Calculated properties

tetragonal ZrNbAl (I4/mmm, no. 139)
functional: r²SCAN
colour CIELAB (L*): 76
colour CIELAB (a*): 3
colour CIELAB (b*): -3
colour CIELAB (C*): 4

tetragonal Ag2InBS4 (I-4, no. 82), F dopant on a S site
functional: r²SCAN with HSE06 band edges
transition level above valence band (+1/-1): 1.10 eV
transition level below conduction band (+1/-1): 1.05 eV

tetragonal Cd2TeS (I-42d, no. 122)
functional: r²SCAN+rVV10 shifted to the HSE06 gap
refractive index at 589 nm (across c): 2.81
refractive index at 589 nm (along c): 2.78

NiPd2Pt2 (R-3m)
functional: r²SCAN
energy of formation: -0.09 eV/atom

trigonal TiGeMoO6 (P-31c, no. 163)
functional: r²SCAN+U
energy of formation: -2.34 eV/atom

orthorhombic Y3Te4 (Pbam, no. 55)
functional: r²SCAN+rVV10
wavelength (dip in reflectance): 700 nm
reflectance (dip in reflectance): 19 %

trigonal Na2LiRhH6 (P-3m1, no. 164)
functional: r²SCAN
energy above hull: 0.0 meV/atom
cohesive energy: 2.76 eV/atom
density: 2.33 g/cm³

Si(110) with a ZrGe overlayer
functional: r²SCAN
interface energy: -0.19 J/m²

LaAuIn (Imm2)
functional: r²SCAN
elastic constant (C44): 30.5 GPa
elastic constant (C55): 36.5 GPa
elastic constant (C66): 25.7 GPa

rhombohedral Bi4Te3S3 (R3m, no. 160)
functional: r²SCAN+rVV10 and r²SCAN
electron Frohlich coupling: 0.559
electron polaron binding: 12 meV
electron polaron mass: 0.28 m_e
mean longitudinal polar phonon: 22 meV

orthorhombic WMoRuIr (Pmmm, no. 47)
functional: r²SCAN
shear modulus: 162 GPa
Young's modulus: 417 GPa
Poisson ratio: 0.29
density: 16.2 g/cm³
hydrostatic bulk modulus: 329 GPa
universal anisotropy index: 0.82

monoclinic GdSn2TaV8O28 (Pc, no. 7)
functional: a learned potential, harmonic, on a structure that the potential relaxed and DFT didn't
lowest optical phonon at Γ (negative if imaginary) by a learned potential: 19 cm⁻¹
highest phonon at Γ without the LO shift by a learned potential: 1071 cm⁻¹
lowest phonon among the waves that double the cell (negative if imaginary) by a learned potential: -28 cm⁻¹
most imaginary phonon (negative, or 0 if there is none) by a learned potential: -28 cm⁻¹
top of the phonon spectrum by a learned potential: 1072 cm⁻¹